Calculated properties

| Formula | Symmetry | Functional | Result |
|---|---|---|---|
| cubic Laves phase Ni2Y | - | LDA | unit cell volume (24 atoms) 340.2 Å³ |
| Sr3Ba3As2PBr3 | Cm | PBEsol | conventional cell volume (Z = 2) 817.6 Å³ |
| BiBaPo2Te | P4/nmm | r2SCAN+rVV10 | conventional cell volume 375.9 Å³; number of formula units Z 2 |
| intermetallic ScNiPtGa | P-3m1 | r2SCAN | cell volume 125.8 Å³; number of atoms in the cell 8 |
| magnesium tungsten oxide (MgW4O12) | P-42m | r2SCAN+U | unit cell volume (Z = 1) 213.4 Å³ |
| Zr2CN | P4/mmm | PBEsol | unit cell volume 48.99 Å³; number of formula units Z 1; volume per atom 12.25 Å³ |
| intermetallic LaAuAg | I4mm | r2SCAN | volume of the conventional unit cell (6 atoms) 143.9 Å³ |
| scandium zirconium oxide (Sc4Zr3O12) | P-1 | r2SCAN | cell volume 446.1 Å³; number of atoms in the cell 38 |
| PbMgO2 | P4/nmm | PBE | unit cell volume (Z = 2) 123.0 Å³; volume per atom 15.37 Å³ |
| intermetallic Ti2PtAl3 | P3m1 | SevenNet-0 (machine-learned potential) | unit-cell volume (Z = 1) 99.07 Å³ |
| intermetallic Lu2WMo | P4mm | LDA | volume of the conventional unit cell 79.95 Å³; number of formula units Z 1 |
| copper yttrium manganese selenide (Cu2YMnSe4) | I-42m | PBEsol | unit cell volume (16 atoms) 374.3 Å³ |